| Crystal | Symmetry | Method | Result |
|---|---|---|---|
| Sc2AgGa3 | Pmm2 | r²SCAN | elastic constant C<sub>44</sub> 63.0 GPa; elastic constant C<sub>55</sub> 58.2 GPa; elastic constant C<sub>66</sub> 62.5 GPa |
| Mg5Rh6Sb | Immm | r²SCAN | elastic constant C<sub>44</sub> 91.7 GPa; elastic constant C<sub>55</sub> 68.3 GPa; elastic constant C<sub>66</sub> 88.4 GPa |
| MgZrZnSn | Pmmm | r²SCAN | elastic constant C<sub>11</sub> 168 GPa; elastic constant C<sub>12</sub> 68.0 GPa; elastic constant C<sub>13</sub> 50.2 GPa; elastic constant C<sub>22</sub> 160 GPa; elastic constant C<sub>23</sub> 35.8 GPa; elastic constant C<sub>33</sub> 145 GPa |
| La<sub>6</sub>Ir<sub>3</sub>Ag | P2<sub>1</sub>/m | r²SCAN | elastic constant C<sub>46</sub> 0.7 GPa |
| LaYO2(CN2) | P3m1 | r²SCAN | elastic constant C<sub>11</sub> 166 GPa; elastic constant C<sub>12</sub> 86.6 GPa; elastic constant C<sub>13</sub> 83.2 GPa; elastic constant C<sub>33</sub> 207 GPa; elastic constant C<sub>44</sub> 6.3 GPa; elastic constant C<sub>14</sub> -3.4 GPa |
| GaIrSe<sub>3</sub> | P2<sub>1</sub>/m | r²SCAN+rVV10 | elastic constant C<sub>44</sub> 7.9 GPa; elastic constant C<sub>55</sub> 14.7 GPa; elastic constant C<sub>66</sub> 36.3 GPa; elastic constant C<sub>15</sub> -0.8 GPa; elastic constant C<sub>25</sub> -1.6 GPa; elastic constant C<sub>35</sub> 7.6 GPa |
| CsVHP3O10 | C2/c | r²SCAN+U | elastic constant C<sub>46</sub> 3.2 GPa |
| Mn<sub>2</sub>RhTe<sub>6</sub> | P-31m | r²SCAN+rVV10 | elastic constant C<sub>11</sub> 83.8 GPa; elastic constant C<sub>12</sub> 31.2 GPa; elastic constant C<sub>13</sub> 28.2 GPa; elastic constant C<sub>33</sub> 41.7 GPa; elastic constant C<sub>44</sub> 15.7 GPa; elastic constant C<sub>15</sub> 9.1 GPa |